compound & space group & case & theory & remark & result \\
\hline
monoclinic Ag₂CdGeSe₃Te & Cm & (010) biaxial strain, ε = +0.8% & r2SCAN meta-GGA & - & lowest ω_opt(Γ) (< 0 if imaginary) 25.88 cm⁻¹ \\
monoclinic scandium indium nitride (Sc₂InN₃) & C2/m & - & r2SCAN meta-GGA & - & lowest ω_opt(Γ) (< 0 if imaginary) 130.9 cm⁻¹; mean κ_lat (T = 300 K) 11.29 W/m·K; mean κ_lat of the monoisotopic crystal at T = 300 K 11.30 W/m·K \\
hexagonal calcium tungsten nitride (Ca₃WN₃) & P6₃/m & - & PET-MAD-S 1.6 (machine-learned potential) & - & lowest ω_opt(Γ) (< 0 if imaginary) 86.27 cm⁻¹ \\
Sn2Si2CGe3 & Amm2 & at 8 GPa & r2SCAN meta-GGA & - & lowest ω_opt(Γ) (< 0 if imaginary) 38.41 cm⁻¹ \\
cubic strontium zirconium oxide (Sr₆ZrO₈) & Fm3̄m & at 6 gigapascals & r2SCAN meta-GGA & - & lowest ω_opt(Γ) (< 0 if imaginary) 74.61 cm⁻¹; mean κ_lat (T = 300 K) 7.900 W/m·K; mean κ_lat of the monoisotopic crystal at T = 300 K 7.932 W/m·K \\
trigonal scandium oxide (Sc₆O) & P3̄1m & at 1 gigapascals & r2SCAN meta-GGA & - & lowest ω_opt(Γ) (< 0 if imaginary) 152.5 cm⁻¹ \\
tetragonal intermetallic Pd₂CuZn & P4mm & - & PET-MAD-S 1.6 (machine-learned potential) & doubtful: it relaxed to a cell whose proportions differ from the given one's by over 8% & lowest ω_opt(Γ) (< 0 if imaginary) 124.4 cm⁻¹ \\
trigonal SiS₂ & P3₂21 & at 3 gigapascals & DFT (PBEsol) & - & lowest ω_opt(Γ) (< 0 if imaginary) 72.13 cm⁻¹; mean electronic dielectric constant ε_∞ 6.811; orientationally averaged refractive index in the long-wavelength limit 2.610; double refraction (n_e − n_o) 0.181 \\